DFT results

Crystal & Space group & System & Theory & Remark & Result & measured \\
\hline
SrCuVO4(OH) & P212121 & - & r²SCAN+U & - & per-atom electron population of the occupied H(1s) states 0.3; mean energy of the filled hydrogen 1s states measured from the valence band edge -6.24 eV & - \\
Ga3Se4 & P2/c & - & r²SCAN+rVV10 & - & ΔHf -0.7 eV atom⁻¹ & - \\
antiferroelectric NH4H2PO4 & - & - & r²SCAN+rVV10 & - & energy above the ground-state hull 15 meV atom⁻¹; cohesive energy (E_coh) 4.09 eV atom⁻¹; density 1.65 g/cm³ & NH4H2PO4 (phase not stated): density 1.803 g/cm³ (tetragonal) \\
Y3Tl & Pm-3m & ε_biax = +1.5% in the (111) plane, all other strains zero & r²SCAN & - & minimum optical phonon frequency ω_min at the Γ point (imaginary modes negative) 74.87 cm-1 & - \\
wurtsalt ZnZrN2 & - & 300 K & r²SCAN & - & wavenumber below which vibrational modes carry 50% of the heat current 95 cm-1; wavenumber below which vibrational modes carry 90% of the heat current 233 cm-1 & - \\
LuBiO3 & Pnma & Bi_{Lu} & r²SCAN with HSE06 band edges & further charges may be stable & full width at half maximum of the emission band at room temperature for electron capture at charge +2 0.69 eV & - \\
anatase TiO2 & - & W_{i} & HSE06 & - & ε(+3/+4) − Ev 3.24 eV; Ec − ε(+3/+4) 0.43 eV & - \\
CsTl(SeH)2 & I4/m & - & HSE06 & - & computed electronic band gap 2.5 eV & - \\
Hf2MnAl & P4/mmm & - & r²SCAN & - & N(EF) with SOC 0.22 per eV per atom; atomisation energy per atom including spin-orbit effects 4.96 eV atom⁻¹ & - \\
C18H6Mn3O12 & P21/c & - & r²SCAN+rVV10 shifted to the HSE06 gap & - & long-wavelength refractive index 1.84; ion-clamped dielectric constant 3.38; real part of the complex refractive index at 589 nm 1.89; Δn(λ → ∞) 0.300; birefringence at 589 nm 0.337; Abbe number 24 & - \\
Hf2CrRh & P4/mmm & - & PET-OMat-S (machine-learned potential) & - & minimum optical phonon frequency ω_min at the Γ point (imaginary modes negative) 86.71 cm-1 & - \\
Sc7Pd2Se2 & Imm2 & - & r²SCAN & - & bulk modulus K 85 GPa & - \\